Within r²SCAN+rVV10, Sc<sub>3</sub>Y<sub>2</sub>S<sub>6</sub> in C2/m, No. 12 is found to have a density of 3.73 g/cc, an energy above the lowest-energy combination of other phases of 4 meV atom⁻¹, a cohesive energy E<sub>c</sub> of 5.91 eV per atom and a density of states at the Fermi level of 0.42 per eV per atom.